First-principles data

r2SCAN predicts that LaB2O4Cl in P-1 has a magnetic moment of 0.00 μB/formula unit.